First-principles data

Calculations on FeCoAlB glass (atomic ratio Fe:Co:Al:B = 49:27:10:14) with r²SCAN (remark: a learned potential made the glass; some cells are partly ordered) yield a ρ of 7.21 g/cm3.

With r²SCAN, we obtain for Mg₂CuAlSe₄ (#121) a mass density of 3.953 g/cm3, an average nearest-neighbor distance of 2.450 Å, a unit-cell parameter a of 5.767 Å, a unit-cell parameter c of 11.50 Å and a mean Al-site bond distance (CN = 4) of 2.405 Å.